DFT results

* CoNiGeAs (Pmn21): r2SCAN+rVV10 volume of the unit cell (Z = 2) 105.8 Å³, volume per atom 13.22 Å³
* tetragonal Sc2Rh4ZnAl intermetallic (P4/mmm): rev-vdW-DF2 unit cell volume 119.6 Å³, number of formula units Z 1
* hexagonal TlGaBiI (thallium gallium bismuth iodide) (P63mc): GGA-PBEsol unit cell volume (8 atoms) 292.9 Å³
* trigonal PtCu2 intermetallic (P-3m1): EAM (force field) unit cell volume 37.33 Å³, number of atoms in the cell 3
* Gd2Ti2O7 pyrochlore: r2SCAN+U unit cell volume 1057 Å³, number of atoms in the cell 88
* tetragonal BaO2 (I4/mmm): GGA-PBE cell volume V (6 atoms) 101.9 Å³
* Zr2Cd (P63/mmc): GGA-PBEsol unit cell volume (6 atoms) 128.0 Å³
* hexagonal ZrNbGa4 intermetallic (P6/mmm): GGA-PBEsol unit-cell volume (6 atoms) 98.25 Å³